DFT results

DFT (PBE) run on Co2MnSb2Ti (space group I-42d) finished: V/N = 16.9 Å³/atom
DFT (PBE) run on CdLiMgRh3 (space group P-6) finished: V/N = 15.2 Å³/atom